crystal, space group, method, result
Zr₂NiPt, P2₁/m, r2SCAN, V_zz(Ni) -3.99 ×10²¹ V/m²; EFG asymmetry parameter η at the Ni site 0.96; Ni quadrupolar coupling magnitude 15.6 MHz; highest pure quadrupole resonance frequency of nickel 8.91 MHz
NiIn₂SnTe, P4/mmm, r2SCAN+rVV10, V_zz(Ni) 3.14 ×10²¹ V/m²; EFG asymmetry parameter η at the Ni site 0.00; Ni quadrupolar coupling magnitude 12.3 MHz; highest pure quadrupole resonance frequency of nickel 6.15 MHz; V_zz(In) -33.5 ×10²¹ V/m²; EFG asymmetry parameter η at the In site 0.02
AgCu3Co4O12, Im-3, r2SCAN+U, V_zz(Co) -1.30 ×10²¹ V/m²; EFG asymmetry parameter η at the Co site 0.47; Co quadrupolar coupling magnitude 13.2 MHz; highest pure quadrupole resonance frequency of cobalt 2.76 MHz; V_zz(O) -10.9 ×10²¹ V/m²; EFG asymmetry parameter η at the O site 0.12
Zr₆IrSn₂, P6̄2m, r2SCAN, V_zz(Sn) 16.2 ×10²¹ V/m²; EFG asymmetry parameter η at the Sn site 0.00
Li₃TmBi₂Se₆, C2/m, r2SCAN, V_zz(Bi) 1.31 ×10²¹ V/m²; EFG asymmetry parameter η at the Bi site 0.28; Bi quadrupolar coupling magnitude 13.3 MHz; highest pure quadrupole resonance frequency of bismuth 2.21 MHz
C₆H₁₈Cl₂N₁₈NiO₄, P3, r2SCAN+rVV10, V_zz(Ni) 0.82 ×10²¹ V/m²; EFG asymmetry parameter η at the Ni site 0.00; Ni quadrupolar coupling magnitude 3.23 MHz; highest pure quadrupole resonance frequency of nickel 1.61 MHz
C₁₂H₁₀Br₂FeN₂O₆, P2₁/c, r2SCAN+rVV10, V_zz(Br) 76.9 ×10²¹ V/m²; EFG asymmetry parameter η at the Br site 0.04; Br quadrupolar coupling magnitude 574 MHz; highest pure quadrupole resonance frequency of bromine 287 MHz
Ca₄LaS₅, I4/mmm, r2SCAN, V_zz(La) 3.71 ×10²¹ V/m²; EFG asymmetry parameter η at the La site 0.00; La quadrupolar coupling magnitude 18.5 MHz; highest pure quadrupole resonance frequency of lanthanum 3.96 MHz
Zr₂CBi, P6₃/mmc, r2SCAN, V_zz(Zr) 3.60 ×10²¹ V/m²; EFG asymmetry parameter η at the Zr site 0.00; Zr quadrupolar coupling magnitude 15.3 MHz; highest pure quadrupole resonance frequency of zirconium 4.60 MHz; V_zz(C) 0.13 ×10²¹ V/m²; EFG asymmetry parameter η at the C site 0.00
Ti₂V₂Mo, C2/m, r2SCAN, V_zz(Ti) -1.35 ×10²¹ V/m²; EFG asymmetry parameter η at the Ti site 0.48; Ti quadrupolar coupling magnitude 8.06 MHz; highest pure quadrupole resonance frequency of titanium 1.69 MHz; V_zz(V) 1.56 ×10²¹ V/m²; EFG asymmetry parameter η at the V site 0.01
SrHgBr₄, I4₁/a, r2SCAN+rVV10, V_zz(Sr) -0.161 ×10²¹ V/m²; EFG asymmetry parameter η at the Sr site 0.00; Sr quadrupolar coupling magnitude 1.19 MHz; highest pure quadrupole resonance frequency of strontium 0.198 MHz; V_zz(Br) 28.0 ×10²¹ V/m²; EFG asymmetry parameter η at the Br site 0.40
ZrPTe, P4/nmm, r2SCAN+rVV10, V_zz(Zr) -0.02 ×10²¹ V/m²; V_zz(P) -9.31 ×10²¹ V/m²; EFG asymmetry parameter η at the P site 0.00; V_zz(Te) -2.40 ×10²¹ V/m²; EFG asymmetry parameter η at the Te site 0.00